Calculated properties

crystal	symmetry	system	theory	remark	defect formation energy [eV]
cubic K₂LiAlH₆	-	neutral hydrogen-site vacancy, 40-atom supercell, elemental reference states	vdW-DF2	-	1.7
HfNb₃WC₅	R3m	neutral hafnium-on-niobium antisite (site 1 of 3), 40-atom supercell, elemental reference states	OFR2	doubtful: it includes the strain energy of another functional's geometry	-1.2
MgSc₆SnN₈	P-42m	neutral nitrogen-site vacancy (next to 3 Sc and 1 Sn), 32-atom supercell, elemental reference states	MACE-MPA-0 (machine-learned potential)	-	2.2
La₃InTe₆	Cmc2₁	neutral indium-site vacancy, In-rich regime	r2SCAN	-	3.2
Tl₂PbHfSe₄	C2/c	neutral hafnium-site vacancy, 32-atom supercell, elemental reference states	r2SCAN+rVV10	doubtful: it includes the strain energy of another functional's geometry	6.9
Co2ZrAl	Fm-3m	neutral Zr vacancy, Zr-rich	r2SCAN	-	4.4
Cs₅U₂S₄ICl₈	Immm	neutral cesium-site vacancy, lattice site 2a (0 0 0), μ_Cs at the Cs-rich limit	r2SCAN+rVV10	-	4.0
Mg₃La₃Ir₂Au	P31m	neutral magnesium-on-iridium antisite, 27-atom supercell, elemental reference states	PBEsol	-	1.9
Hf₃Zr₂CN₄	R3m	neutral hafnium-site vacancy (site 2 of 3), 30-atom supercell, elemental reference states	PBEsol	-	5.4
IrPt₂S₆	C2/m	neutral platinum-site vacancy, 27-atom supercell, elemental reference states	rVV10	-	3.0
Pb₅Sn₂S₇	P-1	neutral lead-site vacancy (site 3 of 3), 28-atom supercell, elemental reference states	r2SCAN	-	1.6
In₇AlSb₈	P1	neutral antimony-site vacancy (site 3 of 8), 32-atom supercell, elemental reference states	HSE06	doubtful: it includes the strain energy of another functional's geometry	2.7